Calculated properties

K$_{2}$V$_{4}$O$_{9}$ [I$\bar{4}$, tetragonal]; r²SCAN+U; conventional cell volume (Z = 2) 521.1 Å³
Mg$_{3}$S$_{2}$Se [Cm, monoclinic]; r²SCAN; conventional cell volume (24 atoms) 569.4 Å³; volume per atom 23.73 Å³
KSrCO3F [P-6m2]; GGA-PBE; conventional cell volume 117.1 Å³; number of formula units Z 1
rock-salt AgCl; r²SCAN; conventional cell volume 170.5 Å³; number of atoms in the cell 8
B33 HfPt [Cmcm, orthorhombic]; PET-OMAD-S (machine-learned potential); conventional cell volume 146.2 Å³; number of formula units Z 4; volume per atom 18.27 Å³
YRh$_{2}$In [Fm$\bar{3}$m, cubic]; r²SCAN; conventional cell volume (Z = 4) 287.4 Å³
Mg$_{3}$BN$_{3}$ [P4/mmm, tetragonal]; HSE; conventional cell volume (Z = 1) 74.35 Å³; volume per atom 10.62 Å³
Mg3Rh2Cu [P4/mmm]; PET-OMAD-S (machine-learned potential); conventional cell volume 88.45 Å³; number of formula units Z 1; volume per atom 14.74 Å³
Ni$_{6}$V$_{2}$O$_{9}$ [P$\bar{3}$1c, trigonal]; PBE0; conventional cell volume (Z = 2) 325.7 Å³; volume per atom 9.580 Å³
CaReN$_{3}$ [Cc, monoclinic]; r²SCAN; conventional cell volume 426.2 Å³; number of atoms in the cell 20
Sm3Fe2Ge7 [Cmmm]; GGA-PBE; conventional cell volume 461.0 Å³; number of formula units Z 2; volume per atom 19.21 Å³
TiAlC$_{2}$ [P4/mmm, tetragonal]; revTPSS; conventional cell volume 39.92 Å³; number of atoms in the cell 4